DFT results

Y6GaP2S3 (C2/m) | r2SCAN | E above hull: 34 meV per atom | cohesive energy: 5.51 eV/atom | density of states at the Fermi energy: 0.25 per eV per atom | band-structure Sommerfeld coefficient γ_band: 7.2 mJ/(mol K²) | crystal density: 4.66 g/cm3
PdRhY2 (Fm-3m) | r2SCAN | E above hull: 17 meV per atom | cohesive energy: 5.33 eV/atom | density of states at the Fermi energy: 0.51 per eV per atom | band-structure Sommerfeld coefficient γ_band: 4.80 mJ/(mol K²) | crystal density: 7.78 g/cm3
Al4Ta2Sc (I4/mmm) | r2SCAN | E above hull: 25 meV per atom | cohesive energy: 5.29 eV/atom | density of states at the Fermi energy: 0.35 per eV per atom | band-structure Sommerfeld coefficient γ_band: 5.81 mJ/(mol K²) | crystal density: 6.92 g/cm3 | formation enthalpy with spin-orbit coupling: -0.393 eV/atom
Bi2YLa2 (P4/mbm) | r2SCAN+rVV10 | E above hull: 15 meV per atom | cohesive energy: 4.61 eV/atom | density of states at the Fermi energy: 0.62 per eV per atom | band-structure Sommerfeld coefficient γ_band: 7.30 mJ/(mol K²) | crystal density: 7.87 g/cm3 | formation enthalpy with spin-orbit coupling: -1.010 eV/atom
PdIrNi2 (R-3m) | r2SCAN | E above hull: 56 meV per atom | cohesive energy: 5.09 eV/atom | density of states at the Fermi energy: 0.78 per eV per atom | band-structure Sommerfeld coefficient γ_band: 7.32 mJ/(mol K²) | crystal density: 13.42 g/cm3 | formation enthalpy with spin-orbit coupling: 0.032 eV/atom
BiNi2LaSb (100) (P4/nmm), thickness t = 9.1 Å | PBEsol+DMFT | electronic specific heat coefficient: 9.535 mJ/(mol K²)
Au4Rh (I4/m) | r2SCAN | E above hull: 95 meV per atom | cohesive energy: 3.73 eV/atom | density of states at the Fermi energy: 0.46 per eV per atom | band-structure Sommerfeld coefficient γ_band: 5.40 mJ/(mol K²) | crystal density: 17.68 g/cm3 | formation enthalpy with spin-orbit coupling: 0.079 eV/atom
non-crystalline Zr16.5Ta11Al4.8O67.7 | r2SCAN+rVV10 (remark: a learned potential made the glass) | vibrational entropy at 300 K: 2.24 k_B per atom | zero-point energy (ZPE): 72.6 meV per atom
Cu4Pd4La3 (Immm) | r2SCAN | E above hull: 93 meV per atom | cohesive energy: 4.46 eV/atom | density of states at the Fermi energy: 0.43 per eV per atom | band-structure Sommerfeld coefficient γ_band: 11.1 mJ/(mol K²) | crystal density: 8.45 g/cm3
InRu2Ta (110) (P4/mmm), thickness t = 4.5 Å | PBEsol+DMFT | electronic specific heat coefficient: 12.140 mJ/(mol K²)
Ni2HfMg (P4/mmm) | PBEsol+DMFT | electronic specific heat coefficient: 7.764 mJ/(mol K²)
ZnK2S2 (Ibam) | r2SCAN, harmonic, at constant volume | harmonic vibrational heat capacity at 298 K calculated with r2SCAN: 118.0 J/(mol K)
ThAg6Br12 (R-3) | r2SCAN+rVV10 | E above hull: 62 meV per atom | cohesive energy: 3.02 eV/atom | density of states at the Fermi energy: 0.29 per eV per atom | band-structure Sommerfeld coefficient γ_band: 12.9 mJ/(mol K²) | crystal density: 5.58 g/cm3 | formation enthalpy with spin-orbit coupling: -0.748 eV/atom
HfLaSbO6 (P-31c) | r2SCAN | constant-volume heat capacity at 50 K: 33.3 J/(mol K) | constant-volume heat capacity at 100 K: 75.6 J/(mol K) | constant-volume heat capacity at 200 K: 137.7 J/(mol K) | constant-volume heat capacity at 298 K: 172.8 J/(mol K) | constant-volume heat capacity at 600 K: 208.8 J/(mol K) | constant-volume heat capacity at 1000 K: 218.7 J/(mol K)
Co2IrTi3 (P4/mmm) | PBEsol+DMFT | electronic specific heat coefficient: 24.762 mJ/(mol K²)
AuTi2 (I4/mmm) | r2SCAN | E above hull: 50 meV per atom | cohesive energy: 4.63 eV/atom | density of states at the Fermi energy: 0.36 per eV per atom | band-structure Sommerfeld coefficient γ_band: 2.55 mJ/(mol K²) | crystal density: 9.54 g/cm3 | formation enthalpy with spin-orbit coupling: -0.391 eV/atom